compound  symmetry  functional  result
trigonal CaCu2S2  P-3m1, No. 164  r2SCAN  theoretical density 4.50 g cm⁻³; energy relative to competing phases 17 meV atom⁻¹; atomization energy per atom 4.25 eV/atom
cubic Ba2AlOsO6  Fm-3m, No. 225  r2SCAN  theoretical density 7.89 g cm⁻³; atomization energy per atom 5.83 eV/atom
ZrGe2  Cmcm  HSE06  theoretical density 7.25 g cm⁻³; energy relative to competing phases -52 meV atom⁻¹
orthorhombic TiPtCu2  Pmmn, No. 59  r2SCAN  theoretical density 11.36 g cm⁻³; energy relative to competing phases 20 meV atom⁻¹; atomization energy per atom 5.03 eV/atom; total DOS at the Fermi energy 0.59 per eV per atom
hexagonal NiAlSi  P-62m, No. 189  r2SCAN  theoretical density 4.95 g cm⁻³; energy relative to competing phases 154 meV atom⁻¹; atomization energy per atom 4.68 eV/atom; total DOS at the Fermi energy 0.30 per eV per atom
monoclinic Sn4Se3S  Cm, No. 8  PBEsol  theoretical density 4.993 g cm⁻³; average nearest-neighbor distance ⟨dNN⟩ 2.674 Å; length of lattice vector a 15.79 Å; unit-cell parameter b 3.857 Å; unit-cell edge length c 11.29 Å; cell angle beta (conventional cell) 134.0 °
cubic GdO2  Fm-3m, No. 225  PBEsol  theoretical density 8.065 g cm⁻³; average nearest-neighbor distance ⟨dNN⟩ 2.330 Å; length of lattice vector a 5.382 Å; minimum nearest-neighbour distance for Gd 2.330 Å
tetragonal Ga2Sb4O8S  P-421c, No. 114  r2SCAN+rVV10  theoretical density 6.01 g cm⁻³; energy relative to competing phases 103 meV atom⁻¹; atomization energy per atom 4.29 eV/atom